Calculated properties

Formula; Symmetry; Functional; Result
YCo3Ag3; I4/mmm; DFT (r2SCAN); "cell volume 463.4 Å³; number of formula units Z 4"
trigonal magnesium manganese arsenide (Mg2MnAs2); P-3m1; DFT (r2SCAN); "conventional cell volume 103.7 Å³; number of atoms in the cell 5; volume per atom 20.73 Å³"
hexagonal cerium palladium antimonide (CePd6Sb); P63/mmc; DFT (r2SCAN); unit-cell volume (16 atoms) 271.5 Å³
hexagonal Ti-Bi compound TiBi; P63/mmc; DFT (PBEsol); "conventional cell volume 92.46 Å³; number of formula units Z 2"
NaAlS2; I4/mcm; r²SCANh; "unit-cell volume (16 atoms) 318.2 Å³; volume per atom 19.89 Å³"
Ca2CuUS5; Cmc21; DFT (r2SCAN); "unit cell volume 838.8 Å³; number of formula units Z 4"
tetragonal C1 Ge1; P42/mnm; PET-OMat-S (machine-learned potential); "unit cell volume 102.4 Å³; number of atoms in the cell 8"
tetragonal Rh-Au-Al compound Rh4AuAl5; P4/mmm; DFT (r2SCAN); "unit cell volume 137.8 Å³; number of atoms in the cell 10"
VGeSi; I4mm; DFT (PBE); unit-cell volume (Z = 2) 83.42 Å³
monoclinic Hg2 S2 Se3 Te5 Zn8; C2; DFT (PBEsol); "unit-cell volume 1023 Å³; number of formula units Z 2"
orthorhombic copper cadmium lead telluride (Cu2CdPbTe4); Fmm2; DFT (PBEsol); volume of the conventional unit cell (32 atoms) 972.1 Å³
rhombohedral Ca-La-Rh compound CaLa3Rh8; R3m; DFT (r2SCAN); unit cell volume (hexagonal axes, 36 atoms) 664.2 Å³